{"compound": "PtNiGe2", "space_group": "Pmn21", "method": "PBEsol", "conventional cell volume [Å³]": 118.1, "number of atoms in the cell": 8}
{"compound": "ordered AlP0.75As0.25", "space_group": "Amm2", "method": "LDA", "conventional cell volume (16 atoms) [Å³]": 329.0}
{"compound": "AlCo2Fe", "space_group": "Fm-3m", "method": "PBE", "conventional cell volume (16 atoms) [Å³]": 185.0, "volume per atom [Å³]": 11.56}
{"compound": "KLaTe2", "space_group": "R-3m", "method": "LDA", "conventional cell volume (hexagonal axes) [Å³]": 434.9, "number of formula units Z": 3, "volume per atom [Å³]": 36.24}
{"compound": "GeO7Y3", "space_group": "C222_1", "method": "r²SCAN", "conventional cell volume [Å³]": 554.4, "number of formula units Z": 4}
{"compound": "AuZn4Zr", "space_group": "P6/mmm", "method": "vdW-DF-C09", "conventional cell volume [Å³]": 92.80, "number of atoms in the cell": 6, "volume per atom [Å³]": 15.47}
{"compound": "Ag2AuCuGa8", "space_group": "I4/mmm", "method": "PET-OMAD-S (machine-learned potential)", "conventional cell volume (Z = 2) [Å³]": 433.0}
{"compound": "ordered SnZr0.5Ti0.5S2Se2", "space_group": "C2/m", "method": "rVV10", "conventional cell volume (24 atoms) [Å³]": 583.7}
{"compound": "Sc2UO6", "space_group": "P42/mnm", "method": "PBE", "conventional cell volume (18 atoms) [Å³]": 236.3}
{"compound": "ordered Cu2CdGeSe0.5S0.5Te3", "space_group": "Cm", "method": "PET-MAD-S 1.6+D3(BJ) (machine-learned potential)", "conventional cell volume [Å³]": 838.6, "number of atoms in the cell": 32, "volume per atom [Å³]": 26.21}
{"compound": "TiP2", "space_group": "C2/m", "method": "r²SCAN", "conventional cell volume [Å³]": 186.0, "number of atoms in the cell": 12}
{"compound": "Al2CoIr2Ti2V", "space_group": "I222", "method": "r²SCAN", "conventional cell volume (32 atoms) [Å³]": 447.2}
{"compound": "Al", "space_group": "Fm-3m", "method": "PBE0", "conventional cell volume (4 atoms) [Å³]": 64.60, "volume per atom [Å³]": 16.15}
{"compound": "Fe4Pd3Pt", "space_group": "C222", "method": "PBEsol", "conventional cell volume (Z = 2) [Å³]": 212.6}
{"compound": "AsBrZn2", "space_group": "R3m", "method": "vdW-DF", "conventional cell volume (hexagonal axes, 12 atoms) [Å³]": 343.8}
{"compound": "chalcopyrite CuGaS2", "method": "optB88-vdW", "conventional cell volume [Å³]": 306.9, "number of formula units Z": 4}
{"compound": "TaOS", "space_group": "Cmmm", "method": "PBEsol", "conventional cell volume [Å³]": 181.3, "number of formula units Z": 4, "volume per atom [Å³]": 15.11}
{"compound": "BiMn2S", "space_group": "R-3m", "method": "r²SCAN", "conventional cell volume (hexagonal axes) [Å³]": 249.6, "number of atoms in the cell": 12, "volume per atom [Å³]": 20.80}
{"compound": "cubic BN", "method": "TPSS", "conventional cell volume [Å³]": 47.64, "number of atoms in the cell": 8, "volume per atom [Å³]": 5.955}
{"compound": "Ba2SSe", "space_group": "P4/mmm", "method": "TM", "conventional cell volume [Å³]": 136.9, "number of formula units Z": 1, "volume per atom [Å³]": 34.23}
{"compound": "Mg2SrZn3", "space_group": "P6/mmm", "method": "r²SCAN", "conventional cell volume [Å³]": 127.6, "number of formula units Z": 1, "volume per atom [Å³]": 21.26}
{"compound": "Ag3Ga2InSeS5", "space_group": "P1", "method": "r²SCAN", "conventional cell volume [Å³]": 552.4, "number of formula units Z": 2}
{"compound": "Al15BiCu16S16Se16", "space_group": "C2", "method": "r2SCANh", "conventional cell volume [Å³]": 2595, "number of formula units Z": 2}
{"compound": "FeMoPPb", "space_group": "Pm", "method": "vdW-DF-C09", "conventional cell volume [Å³]": 130.3, "number of formula units Z": 2, "volume per atom [Å³]": 16.29}
{"compound": "BaBi2Sn2", "space_group": "R-3m", "method": "r2SCAN+rVV10", "conventional cell volume (hexagonal axes) [Å³]": 533.7, "number of formula units Z": 3}
{"compound": "ordered PbSe0.8Te0.2", "space_group": "P6_3/mmc", "method": "PBEsol", "conventional cell volume [Å³]": 726.9, "number of atoms in the cell": 20}
{"compound": "BaSnS3", "space_group": "P3m1", "method": "PBEsol", "conventional cell volume [Å³]": 136.6, "number of formula units Z": 1, "volume per atom [Å³]": 27.32}
{"compound": "cubic double perovskite BiCl6Cs2In", "method": "B1WC", "conventional cell volume (Z = 4) [Å³]": 1414}
{"compound": "body-centered cubic Pt", "method": "optB88-vdW", "conventional cell volume [Å³]": 31.97, "number of atoms in the cell": 2}
{"compound": "Ge3La2Pd4Sn", "space_group": "P-4m2", "method": "r²SCAN", "conventional cell volume [Å³]": 202.7, "number of formula units Z": 1}
{"compound": "HfNbSi6Ta", "space_group": "P2", "method": "PET-OMAD-S (machine-learned potential)", "conventional cell volume (Z = 1) [Å³]": 133.2}
{"compound": "Al4B7GaN12", "space_group": "P3m1", "method": "r²SCAN", "conventional cell volume (Z = 1) [Å³]": 187.9}